Calculated properties

1. C₁₂H₁₄N₂O₃ (P1̄, No. 2): r²SCAN+rVV10 shifted to the HSE06 gap refractive index at long wavelengths 1.90, electronic permittivity 3.60, refractive index at 589 nm 2.10, birefringence at long wavelengths 0.629, birefringence at 589 nm 1.029, onset of direct absorption at 1 per μm 2.77 eV
2. C₁₆H₁₄K₂N₆O₅ (C2, No. 5): r²SCAN+rVV10 shifted to the HSE06 gap refractive index at long wavelengths 1.74, electronic permittivity 3.04, refractive index at 589 nm 1.79, birefringence at long wavelengths 0.148, birefringence at 589 nm 0.165, Abbe number 21
3. C₁₇H₁₆AgClN₂ (P1̄, No. 2): r²SCAN+rVV10 shifted to the HSE06 gap refractive index at long wavelengths 1.79, electronic permittivity 3.19, refractive index at 589 nm 1.83, birefringence at long wavelengths 0.124, birefringence at 589 nm 0.138, Abbe number 27
4. C₁₈H₁₀F₈ (P1̄, No. 2): r²SCAN+rVV10 shifted to the HSE06 gap refractive index at long wavelengths 1.91, electronic permittivity 3.66, refractive index at 589 nm 2.20, birefringence at long wavelengths 0.916, birefringence at 589 nm 1.498, onset of direct absorption at 1 per μm 2.78 eV